Calculated properties

crystal, symmetry, functional, V/N [A^3/atom]
Sc12Co6Sb, "Im-3, cubic", r²SCAN, 19.1